{"compound": "K3Sc3HfTe8", "space_group": "R-3m", "method": "r²SCAN+rVV10", "electrons per atom (filled shells, Te 5p)": 4.8, "band centre from the valence band top (filled shells, Te 5p) [eV]": -2.30}
{"compound": "Y3O2(SeO3)2Cl", "space_group": "Pnma, #62", "method": "r2SCAN meta-GGA", "electrons per atom (filled shells, O 2p)": 4.9, "band centre from the valence band top (filled shells, O 2p) [eV]": -2.26}
{"compound": "Fe3CoPt2 intermetallic", "space_group": "P2/m, #10", "method": "vdW-DF2", "density of states within about 0.4 eV of the Fermi level [states/eV per atom]": 0.885, "spin polarisation near the Fermi level [%]": -19.58, "largest spin moment on one atom [μB]": 2.680}
{"compound": "Fe9O10", "space_group": "P-1", "method": "r²SCAN+U+rVV10", "formation energy [eV/atom]": -1.49}